Simulation summary

We ran r²SCAN+rVV10 on ZrSi(111) (Cmcm) on Te(10-10) (P3121) and found that its shortest distance across the interface is 2.49 Å and its interface dipole potential step ΔV is -0.59 eV.
We ran r²SCAN+rVV10 on PtGe2(101) (Pnnm) on ZnSnSb2(100) (I-42d) and found that its shortest distance across the interface is 2.51 Å and its interface dipole potential step ΔV is 0.14 eV.